First-principles data

| Compound | Space group | Theory | Result |
|---|---|---|---|
| Ba2LaBiO6 | P21/c, #14 | DFT (r2SCAN) | hole mass (along b) 3.8 m_e; hole mass (at 6° from a) 4.3 m_e; hole mass (at 6° from the normal to the ab plane) 9.2 m_e |
| NaEu(SO4)2 | P21/m, #11 | DFT (r2SCAN) | hole mass (at 3° from a) 3.1 m_e; hole mass (at 3° from the normal to the ab plane) 14 m_e |